Simulation summary

We ran r2SCAN+rVV10 on CuNiFeTe3 in #11 and found that its layer exfoliation energy is 24.1 meV/Å², its exfoliation energy is 80 meV atom⁻¹, its monolayer density of states at the Fermi level is 0.44 per eV per atom, its monolayer work function is 4.81 eV and its layer thickness z_max − z_min from atomic coordinates is 3.81 Å.
We ran r2SCAN+rVV10 on niobium trisulphide-HP in #11 and found that its layer exfoliation energy is 23.8 meV/Å².
When Mg2MnBr6 in #162 is calculated with r2SCAN+U+rVV10, the layer exfoliation energy is 12.0 meV/Å², the exfoliation energy is 51 meV atom⁻¹, the monolayer E_vac − E_VBM is 7.15 eV and the monolayer electron affinity is 2.83 eV.
We ran r2SCAN+rVV10 on dithallium selenide in #194 and found that its layer exfoliation energy is 21.0 meV/Å² and its E_exf (no vdW term) is 5.9 meV/Å².
We ran r2SCAN+rVV10 on titanium nitride iodide in #59 and found that its layer exfoliation energy is 17.5 meV/Å², its exfoliation energy is 40 meV atom⁻¹, its monolayer E_vac − E_VBM is 5.57 eV and its monolayer electron affinity is 5.41 eV.
When Sr6Au2Zn in #69 is calculated with r2SCAN+rVV10, the layer exfoliation energy is 55.6 meV/Å², the exfoliation energy is 279 meV atom⁻¹, the monolayer density of states at the Fermi level is 0.98 per eV per atom, the monolayer work function is 3.30 eV and the layer thickness z_max − z_min from atomic coordinates is 3.74 Å.
We ran r2SCAN+rVV10 on HfTe in #129 and found that its layer exfoliation energy is 32.0 meV/Å², its exfoliation energy is 110 meV atom⁻¹, its monolayer density of states at the Fermi level is 0.86 per eV per atom, its monolayer work function is 3.48 eV and its layer thickness z_max − z_min from atomic coordinates is 4.42 Å.